DFT results

At the GGA-PBEsol level, Cu4AuRh (No. 47) ((001) in-plane biaxial strain of +1.5%) shows a N(E) within ~0.2 eV of E_F of 0.747 states/eV per atom, an energy relative to the unstrained structure of 3.086 meV/atom and an average in-plane stress (σ_xx + σ_yy)/2 (tensile > 0) of 2.493 GPa.